First-principles data

We ran r2SCAN+U on Ra₂Fe(HP₂O₇)(P₂O₇) [P1, #1] and found that its energy above the hull (EAH) is 0.0 meV atom⁻¹, its ρ_calc is 4.82 g cm⁻³ and its SOC-corrected formation energy is -2.616 eV/atom. We ran HSE06 on BaNiRuAs₂ [I4̄m2, #119] and found that its calculated Eg is 0.00 eV. When TlIn₂NpBr₆ [R3, #146] is calculated with r2SCAN+rVV10 shifted to the HSE06 gap, the E_onset (direct absorption, α = 1/μm) is 3.41 eV, the calculated onset–gap separation (E_onset − E_gap) is 0.25 eV, the E_onset (direct absorption, α = 10/μm) is 4.44 eV, the direct-transition absorption coefficient α(589 nm) is 0.00 per μm and the theoretical maximum power conversion efficiency of a 0.5 μm thick solar cell from direct absorption is 1.2 %. When GeO₂ [Ima2, #46] is calculated with r2SCAN, the elastic tensor component C44 is 10.2 GPa, the elastic tensor component C55 is 13.7 GPa and the elastic tensor component C66 is 27.3 GPa. We ran r2SCAN+rVV10 on Cmcm SnSe(010) covered by Ia3̄ Sc₂O₃(100) and found that its separation work is 0.99 J m⁻², its shortest interatomic distance across the interface is 2.08 Å and its interface dipole barrier is -1.08 eV. We ran r2SCAN+rVV10 on C₈H₁₂ClNO₂ [Cc, #9] and found that its mean net atomic charge of C from Bader analysis is 0.14 e, its mean net atomic charge of H from Bader analysis is 0.28 e, its mean net atomic charge of O from Bader analysis is -1.22 e, its mean net atomic charge of N from Bader analysis is -1.24 e and its mean net atomic charge of Cl from Bader analysis is -0.76 e. When β-MoB [Cmcm, #63] (ε_biax = +3.6% in the (100) plane, all other strains zero) is calculated with MACE-MPA-0 (machine-learned potential), the lowest zone-center optical phonon frequency (negative if imaginary) is 115.1 cm⁻¹. When the (101) surface of Sc3Se2S2 [C2/m] is calculated with r2SCAN, the work function Φ is 3.73 eV. When TlAuH₂Cl₈ [P1̄, #2] is calculated with r2SCAN+rVV10, the elastic tensor component C11 is 16.6 GPa, the elastic tensor component C12 is 5.5 GPa, the elastic tensor component C13 is 6.0 GPa, the elastic tensor component C22 is 17.1 GPa, the elastic tensor component C23 is 7.9 GPa and the elastic tensor component C33 is 27.3 GPa. When a Co_Ca center in walstromite (BaCa₂Si₃O₉) (2i site at (0.27, 0.22, 0.49)) is calculated with r2SCAN with HSE06 band edges, the E_ZPL (electron capture, initial charge +1) is 4.81 eV, the reorganization energy for electron capture by the q = +1 defect is 1.17 eV, the ⟨ħω⟩ (e⁻ capture, initial q = +1) is 77 meV, the lower-bound estimate of the Huang–Rhys parameter S for electron trapping in charge state +1 is 15.3, the configuration-coordinate crossing-point barrier for electron capture by the +1 charge state is 2.82 eV and the emission maximum assuming radiative electron capture by a center of charge +1 is 3.64 eV. When a Mn_Ga center in wurtzite GaP (at the allowed chemical potentials that minimize its formation energy) is calculated with r2SCAN with HSE06 band edges, the energy of formation for net charge -1 with the electron chemical potential at the VBM is 1.48 eV and the energy of formation for net charge -2 with the electron chemical potential at the VBM is 4.13 eV. When ErV₆Sn₆ [P6/mmm, #191] is calculated with r2SCAN, the shortest V–V bond length is 2.73 Å, the NN V–Sn separation is 2.78 Å and the NN Er–Sn separation is 3.02 Å. We ran r2SCAN+rVV10 on Ba₂CaBi₂ [Cmc2₁, #36] (at T = 300 K) and found that its a-axis phonon thermal conductivity κph is 1.3 W/(m·K), its lattice contribution to the b-axis thermal conductivity is 0.87 W/(m·K) and its lattice thermal conductivity κl in the c direction is 0.98 W/(m·K). When LiWO3 [C2/m] is calculated with r2SCAN with spin–orbit coupling, the valence-band spin splitting is 0.00 meV, the valence-band spin-splitting strength αv is 0.00 eV Å, the conduction band spin-splitting energy is 0.00 meV and the conduction-band spin-splitting coefficient α is 0.00 eV Å. We ran r2SCAN+rVV10 and r2SCAN on K₂CuTaSe₄ [Fddd, #70] and found that its frequency of the strongest IR mode is 282 cm⁻¹, its integrated molar absorption coefficient of the strongest IR band is 230 km/mol, its sum of infrared (IR) band intensities is 688 km/mol and its maximum polar-mode LO frequency ωLO is 298 cm⁻¹. When IrSn₂ [Cmce, #64] is calculated with r2SCAN, the mean Ir Bader volume is 22.5 Å^3 and the mean Sn Bader volume is 19.6 Å^3. We ran PBEsol on HfPdCuGa₂ [I4̄m2, #119] (at the lattice parameters of HfPdCuSi₂) and found that its lowest zone-center optical phonon frequency (negative if imaginary) is 105.8 cm⁻¹. We ran r2SCAN on Y₆MoO₁₂ [R3̄, #148] and found that its total (electronic + ionic) dielectric constant is 27.6. We ran r2SCAN on cubic CsLiMoO₄ and found that its Vzz at the Cs nucleus is 0.00 ×10²¹ V/m², its Vzz at the Li nucleus is 0.00 ×10²¹ V/m², its Vzz at the Mo nucleus is 0.00 ×10²¹ V/m², its Vzz at the O nucleus is 1.11 ×10²¹ V/m², its O quadrupolar asymmetry parameter ηQ is 0.00 and its magnitude of e²qQ/h at the O site is 0.686 MHz. When NaLa(CO₃)₂ [Pmc2₁, #26] is calculated with r2SCAN, the maximum phonon frequency is 1560 cm⁻¹, the highest long-wavelength LO phonon frequency ωLO is 1560 cm⁻¹, the ⟨ωph⟩ is 532 cm⁻¹, the Debye temperature from the mean phonon frequency is 1021 K, the widest phononic band gap is 327 cm⁻¹ and the zero-point vibrational energy is 99.0 meV atom⁻¹. We ran PET-MAD-S 1.6 (machine-learned potential) on BaSiCl6 [Fm-3m] and found that its volume per atom is 36.1 Å3/atom. We ran r2SCAN+rVV10 on bilayer CoNiTe₄ and found that its out-of-plane interlayer force constant per unit area is 92.9 GPa/nm, its shear stiffness Ks is 16.8 GPa/nm and its vertical distance between the layers' facing surface atoms is 2.849 Å. When PdPtS₂ [Pmmm, #47] is calculated with r2SCAN with spin–orbit coupling (remark: The undoped crystal's own electrons and holes change the coefficient by 10 μV/K or more up to 10¹⁹ per cm³ at 300 K, up to 10²⁰ at 600 K and up to 10²⁰ at 900 K, and the second set's often at heavier doping and lower temperature too. Those values hang on the gap, and on giving electrons and holes the same relaxation time. r2SCAN usually makes a gap too narrow. HSE06 gives these bands a gap of 0.96 eV), the thermopower S (undoped, T = 300 K) is 62 uV/K, the thermopower S (undoped, T = 600 K) is 29 uV/K and the thermopower S (undoped, T = 900 K) is 3 uV/K. We ran r2SCAN+rVV10 on Ba₂ThZrS₆ [P2₁/c, #14] and found that its energy above the hull (EAH) is 35 meV atom⁻¹, its cohesive energy per atom is 5.79 eV/atom, its ρ_calc is 4.82 g cm⁻³ and its SOC-corrected formation energy is -2.263 eV/atom.